DFT results

DFT (LDA) predicts that LaCoAs (I41md) (on the lattice of LaRhAs) has a density of electronic states g(E) within roughly 0.2 eV on either side of the Fermi level of 1.066 states/eV per atom, a spin polarization around the Fermi energy of -14.83 % and a largest on-site spin moment of 0.219 μ_B.
DFT-PBEsol predicts that the (11-20) facet of VPdS2 (P-6m2) (6.1 Å film) has a density of electronic states g(E) within roughly 0.2 eV on either side of the Fermi level of 0.650 states/eV per atom.
vdW-DF-cx gives the (100) facet of Ga5Al7 (C2/m) (19.7 Å film) (remark: doubtful) a density of electronic states g(E) within roughly 0.2 eV on either side of the Fermi level of 0.384 states/eV per atom.
DFT (r2SCAN) predicts that FeAlGe (P4/nmm) (+6.75% shear strain between [110] and [001]) has a density of electronic states g(E) within roughly 0.2 eV on either side of the Fermi level of 0.508 states/eV per atom, a strain energy per atom of 14.57 meV/atom and a stress in shear of 4.916 GPa.